DFT results

Na1 P3 Sn3 (Pmc21); r2SCAN+rVV10; calculated E_g^dir (with SOC) 1.60 eV